Simulation summary

According to r2SCAN, the HgIn2GeN4(102) surface [I-42m, tetragonal] has an E_vac − E_VBM of 5.39 eV. At the r2SCAN level, TlReCl6 [R-3, rhombohedral] shows a ⟨μ_spin(Re)⟩ including induced moments of 1.98 μB. At the HSE06 level, Fe2In3 [P-3m1] (remark: doubtful: it includes the strain energy of another functional's geometry) shows an enthalpy of formation of 0.16 eV/atom. At the r2SCAN+rVV10 level, La6Sb2Se3S [C2/m, monoclinic] shows a calculated band-gap energy (incl. SOC) of 0.00 eV. According to r2SCAN+rVV10, HgIn2PaI6 [R3, rhombohedral] has a magnitude of ms(Pa) with SOC of 0.95 μB and a total spin moment (SOC included) of 0.94 μB per formula unit. According to r2SCAN+U, Li3CrF6 [P21/c, monoclinic] has a ρ of 3.28 g cm⁻³ and a signed distance to the hull of all other phases (positive above) of 41 meV per atom. At the r2SCAN+U level, MnGa2TeO8 [Cmmm, orthorhombic] (at 600 kelvin) shows a median phonon group velocity (heat-carrying modes, κ_max direction) of 3.7 km/s and a median τ of heat-carrying phonons along the κ_max direction of 4.1 ps. At the r2SCAN+rVV10 shifted to the HSE06 gap level, Rb2Sb4S7 [P21/c, monoclinic] shows a long-wavelength refractive index of 2.77, an electronic dielectric constant of 7.65, a refractive index n (λ = 589 nm) of 3.35, a double refraction at long wavelengths of 0.523, a birefringence (λ = 589 nm) of 1.045 and a threshold energy for direct absorption of 1 per micrometer of 2.17 eV.